Calculated properties

When LaScNi2Sn2 (10-10) (P-3m1) (d_slab = 3.8 Å) is calculated with DFT (r2SCAN), the γ_surf is 1.55 J/m².

When an I-42d CuGaSe2(101)/I-42d ZnGeP2(101) heterostructure, coincidence cell 2 is calculated with r²SCAN+rVV10 with HSE06 band edges (remark: this method missed its lab check), the valence band step from ZnGeP2 to CuGaSe2 is -0.33 eV and the conduction band step from ZnGeP2 to CuGaSe2 is -0.83 eV.

When Y3RuO6 (R-3) is calculated with DFT (r2SCAN), the average on-site force constant of Y is 230 N/m, the average on-site force constant of Ru is 438 N/m and the average on-site force constant of O is 180 N/m.

We ran DFT (r2SCAN) on RbZnSb (P63/mmc) (at the lattice parameters of KZnSb) and found that its calculated band gap Eg is 1.07 eV.

When TlFeBr3 (Pnma) (T = 300 K) is calculated with r²SCAN+U+rVV10, the median group velocity vg of the heat carriers in the most thermally resistive direction is 1.2 km/s and the median phonon scattering time for heat-carrying modes in the direction of poorest heat conduction is 10 ps.

When thorium titanate (C2/c) is calculated with DFT (r2SCAN), the shear modulus is 73.3 GPa, the Young's modulus E is 193 GPa, the Poisson ratio (ν) is 0.32, the volumetric mass density is 6.43 g cm⁻³, the bulk modulus (K) is 168 GPa and the A^U is 0.50. When it is measured, the density is 6.462 g/cm³ (α, single crystal, from lattice constants, X-ray).

We ran DFT (r2SCAN) on Pb2BiNbO6 (R3) (on the lattice of Sn2BiNbO6) and found that its calculated minimum direct energy gap is 2.821 eV.

When UB4 (P4/mbm) is calculated with SCAN, the formation energy per atom is -0.42 eV per atom. In the lab, it shows a formation enthalpy of -245.6 kJ/mol, or -0.50909 eV/atom (298 K).